- In₈GaSn₂ (Immm, #71): r²SCAN mean Bader charge on indium atoms 0.07 e, mean Bader charge on gallium atoms -0.12 e, mean Bader charge on tin atoms -0.23 e
- V₂MoO₈ (Cm, #8): r2SCAN+rVV10 electron density-of-states effective mass 3.0 m_0, CB effective density of states at room temperature 1.3e+20 cm⁻³, splitting between the lowest and second-lowest conduction bands 1.27 eV, mh 2.8 m_0, DOS effective mass m*_DOS (holes) 4.3 m_0, Nv at room temperature 2.2e+20 cm⁻³
- Sr₃Pd₂₀Si₆ (Fm3̄m, #225): r²SCAN number of electrons in occupied 4d states per Pd atom 9.4, occupied Pd 4d band center relative to the Fermi level -3.08 eV, number of electrons in occupied 3p states per Si atom 2.8, occupied Si 3p band center relative to the Fermi level -4.26 eV
- Li2NpTe3 (C2/m): r2SCAN+rVV10 energy above the convex hull 76 meV/atom, cohesive energy 3.73 eV atom⁻¹, theoretical density 6.25 g/cm3, SOC-corrected formation energy -1.107 eV atom⁻¹
- amorphous Al₂O₃ covered by largely disordered Ba₃Mo, with 7 O/nm² at the interface: r²SCAN (remark: a learned potential made the glass; this method failed its lab check) effective work function 2.960 eV
- Ti₃Al (Pmmn, #59): PBEsol D(E) averaged from about 0.2 eV below to about 0.2 eV above EF 0.936 states/eV per atom
- La₄CoPd (C2/c, #15): r²SCAN Curie temp. 127 K, T_MFA 210 K, θCW 210 K, magnon bandwidth W 262 meV
- RbLiHgF₆ (P312, #149): vdW-DF-C09 lowest optical-branch frequency at the BZ center (negative for an imaginary mode) 46.11 cm⁻¹